When Hf₃Si₃N₈ (C2) is calculated with GGA-PBEsol, the volume of the conventional unit cell is 322.5 Å³ and the number of formula units Z is 2.

When NiSc (Pm-3m) is calculated with rVV10, the volume of the conventional unit cell (2 atoms) is 31.96 Å³.